r2SCAN+rVV10 gives BeHI (Pna21) a conventional cell volume of 233.6 Å³, a number of atoms in the cell of 12 and a volume per atom of 19.47 Å³.

EAM (force field) gives Ti3MoAl2 (P-3m1) a unit cell volume of 106.1 Å³, a number of formula units Z of 1 and a volume per atom of 17.68 Å³.

revPBE+D3 predicts that Rb5Li6B11O22 (C2) has a cell volume V (88 atoms) of 1106 Å³ and a volume per atom of 12.57 Å³.

PBEsol predicts that VCoFe (P4/nmm) has a volume of the conventional unit cell (Z = 2) of 67.28 Å³.

PET-OMAD-S (machine-learned potential) gives HgZn2Te3 (Imm2) a unit cell volume of 360.3 Å³ and a number of formula units Z of 2.

HSE06 gives Ti3VRh2Pt2 (Fmmm) (remark: not the ground state; doubtful) a unit-cell volume (32 atoms) of 466.2 Å³.

r2SCAN gives AgNiS2 (R-3m) a conventional cell volume (hexagonal axes) of 213.6 Å³ and a number of atoms in the cell of 12.

PBEsol gives MgLuAlO4 (Imma) a unit cell volume of 322.1 Å³ and a number of atoms in the cell of 28.

HSE06+D3 predicts that Ge2Te3 (P-31m) has a volume of the conventional unit cell (Z = 2) of 272.8 Å³.

r2SCAN+rVV10 predicts that NbVO3(OH) (Cc) has a conventional cell volume of 279.4 Å³, a number of formula units Z of 4 and a volume per atom of 9.980 Å³.

r2SCAN predicts that SrCO3 (P212121) has a unit cell volume of 281.8 Å³ and a number of formula units Z of 4.

r2SCAN+U gives KMn2F6 (Cm) a cell volume V (36 atoms) of 600.8 Å³.

PBEsol predicts that rutile VO2 (P42/mnm) has a volume of the conventional unit cell (6 atoms) of 57.69 Å³.

r2SCAN gives CaCo2As2 (I4/mmm) a cell volume of 162.2 Å³ and a number of atoms in the cell of 10.

r2SCAN predicts that Y2ZnIn (P4/mmm) has a unit cell volume of 97.98 Å³, a number of formula units Z of 1 and a volume per atom of 24.50 Å³.

rev-vdW-DF2 predicts that Cu2Sb2SeSTe2 (P2/m) has a unit cell volume (16 atoms) of 403.8 Å³.

HSE06 predicts that In4Ga2P3Bi3 (Pmm2) has a cell volume of 353.5 Å³ and a number of atoms in the cell of 12.

PET-OMAD-S (machine-learned potential) predicts that Ag6ZnIn (P4/mmm) has a conventional cell volume (Z = 1) of 134.5 Å³.

PBEsol gives Na2CdMnCl6 (R3) a unit cell volume (hexagonal axes, 30 atoms) of 693.7 Å³.

MACE-MPA-0 (machine-learned potential) predicts that Sn2SiGeS8 (Imm2) has a cell volume V of 527.0 Å³ and a number of formula units Z of 2.

r2SCAN predicts that HfTi2VO8 (Immm) has a unit cell volume (Z = 2) of 259.1 Å³.

HISS gives Ti2Si (P63/mmc) a unit cell volume (6 atoms) of 87.89 Å³.

r2SCAN0 gives diamond cubic Sn a volume of the unit cell of 275.1 Å³ and a number of atoms in the cell of 8.

r2SCAN gives Cs2KMoOF5 (I4mm) a conventional cell volume of 386.0 Å³ and a number of atoms in the cell of 20.

LDA predicts that PbGeO4 (Cmmm) has a volume of the conventional unit cell of 137.2 Å³, a number of formula units Z of 2 and a volume per atom of 11.43 Å³.

r2SCAN predicts that AgSeO3 (Pnma) has a unit cell volume of 276.0 Å³ and a number of formula units Z of 4.

revTPSS gives Mg3Co2 (P4132) a conventional cell volume (Z = 4) of 304.4 Å³.

HSE06 predicts that Ru2PdAl2 (Fmm2) has a cell volume V of 271.5 Å³ and a number of formula units Z of 4.

LDA predicts that CdI2-type SiS2 (P-3m1) has a volume of the conventional unit cell (Z = 1) of 52.57 Å³ and a volume per atom of 17.52 Å³.

HSE06 gives Na2ThAs2 (P-3m1) a conventional cell volume (Z = 1) of 131.6 Å³ and a volume per atom of 26.32 Å³.

r2SCAN+U predicts that Lu2NiO4 (Fd-3m) has a volume of the conventional unit cell (Z = 8) of 754.3 Å³.

PBE predicts that MgFe2SiO6 (P-1) has a volume of the conventional unit cell (20 atoms) of 217.0 Å³.